Simulation summary

| formula | symmetry | theory | result |
|---|---|---|---|
| hexagonal intermetallic Pd₃Zn | P6₃/mmc | DFT (r2SCAN) | states at the Fermi level per eV per atom of its element (Pd 4d) 1.30; states at the Fermi level per eV per atom of its element (Zn 3d) 0.012 |
| FrNaHgTe2 | Cmme | r²SCAN+rVV10 | field gradient Vzz (Fr) 4.36 ×10²¹ V/m²; field gradient's asymmetry (Fr) 0.99; field gradient Vzz (Na) -0.32 ×10²¹ V/m²; field gradient's asymmetry (Na) 0.61; quadrupole coupling size (Na) 0.804 MHz; highest NQR line (Na) 0.427 MHz |